Simulation summary

At the r2SCAN+rVV10 level, C10H9CuN3O6PV in P-1 shows a net magnetic moment of 0.0 μB per atom.
According to r2SCAN+rVV10, rhombohedral La2SeCl2 in R-3m, #166 has a mean Bader charge (La) of 1.62 e, a mean Bader charge (Se) of -1.64 e and a mean Bader charge (Cl) of -0.80 e.
At the r2SCAN+rVV10 level, Ta3Al2C(100) (P4132)/silver hexafluorotantalate (001) (P42/mcm) (remark: this method failed a lab check: work of separation) shows a work of separation of 1.56 J/m².
According to r2SCAN+rVV10, orthorhombic intermetallic LaTiBi3 in Pbcm, #57 has a mean Bader charge (La) of 1.46 e, a mean Bader charge (Ti) of 1.17 e and a mean Bader charge (Bi) of -0.88 e.
According to DFT-HSE06, cubic In7Cl9 (indium chloride) in Pa-3, #205 has a calculated least direct gap of 2.71 eV and a calculated band gap with spin-orbit coupling of 2.70 eV.
According to DFT-r2SCAN, Fe2Co3Pd in P4mm has a lowest optical phonon at the zone centre (negative if imaginary) of 102.6 cm⁻¹.
According to DFT-r2SCAN, hexagonal CaPd6Si4 (calcium palladium silicide) in P-6m2, #187 has a mean Bader basin volume (Ca) of 12.6 Å³, a mean Bader basin volume (Pd) of 17.3 Å³ and a mean Bader basin volume (Si) of 13.0 Å³.
At the DFT-r2SCAN level, hexagonal HfMoP (hafnium molybdenum phosphide) in P-62m, #189 shows a colour CIELAB (L*) of 77, a colour CIELAB (a*) of -2, a colour CIELAB (b*) of 0.00 and a colour CIELAB (C*) of 2.